At the r²SCAN level, Cu2Pr2O2TeSe in P4mm, tetragonal shows an E(VB) − E(VB−1) of 0.00 eV.
At the r²SCAN level, Pt2La7S2 in Imm2, orthorhombic shows a 5d-projected electron count per La site in the occupied bands of 2.2, a La 5d-band center vs. EF (occupied states) of -1.92 eV, a 4f-projected electron count per La site in the occupied bands of 0.2, a La 4f-band center vs. EF (occupied states) of -1.84 eV, a 5d-projected electron count per Pt site in the occupied bands of 8.8 and a Pt 5d-band center vs. EF (occupied states) of -3.50 eV.
At the PET-OMat-S (machine-learned potential) level, In2AuPd6 in C2/m, monoclinic shows a volume of 16.7 Å³/atom.
At the r2SCAN+rVV10 level, HgTcO4Cl in C2/m shows a magnitude of the Cl quadrupole coupling constant of 47.1 MHz and a frequency of the uppermost Cl NQR line of 23.7 MHz.
According to r²SCAN, Ti2Cu4GaAl in P4/mmm has an average Ti Bader charge of 1.35 e, an average Cu Bader charge of -0.97 e, an average Ga Bader charge of -0.12 e and an average Al Bader charge of 1.32 e.
At the r2SCAN+rVV10 level, C14H8N2O4 in Pc shows a me* (DOS) of 8.3 m_0, a conduction-band effective DOS at 300 K of 6e+20 cm⁻³, an energy separation to the next conduction band of 0.00 eV, an effective mass of holes of 3.0 m_0, a density of states effective mass of holes of 7.0 m_0 and an effective valence band density of states (300 K) of 4.7e+20 cm⁻³.
According to r2SCAN+rVV10, the tetragonal AgAlSe2(103)/tetragonal AgInS2(103) interface, fit 4 (remark: not checked against measurements) has a valence band step from the substrate to the film of 0.02 eV and a conduction band step from the substrate to the film of 1.00 eV.
According to r²SCAN, SnRhV in F-43m, cubic has a dominant Raman mode frequency of 199 cm⁻¹, a Raman peak area percent (strongest line) of 96, an absolute Raman scattering efficiency of the strongest line of 38000 ×10⁻⁹ per cm per sr, a Raman scattering efficiency dS/dΩ summed over all modes of 40000 ×10⁻⁹ per cm per sr and an average electronic permittivity εel of 29.81.